First-principles data

Crystal, Symmetry, Theory, Remark, Result
Au2SnSr, No. 166, HSE06, -, "unit cell volume (hexagonal axes, 12 atoms) 310.6 Å³"
Ge2La3Sn4, No. 12, HSEsol, -, unit cell volume 483.1 Å³; number of formula units Z 2
AlAg, P4/nmm, EAM (force field), -, unit cell volume (4 atoms) 69.66 Å³
Mg2PbSr, No. 123, PET-MAD-S 1.6 (machine-learned potential), doubtful: it relaxed to a cell whose proportions differ from the given one's by over 8%, unit cell volume 121.1 Å³; number of formula units Z 1; volume per atom 30.27 Å³
BaGeOTeS, P212121, HSE06+D3, -, cell volume V 504.8 Å³; number of atoms in the cell 20
BiNbO6Sr2, No. 123, PBEsol, -, unit cell volume (10 atoms) 150.2 Å³; volume per atom 15.02 Å³
Li2MnOS, No. 24, r2SCAN, -, cell volume 265.4 Å³; number of formula units Z 4
double perovskite Ba2NiO6Os, -, r²SCAN+U, -, conventional cell volume 522.0 Å³; number of atoms in the cell 40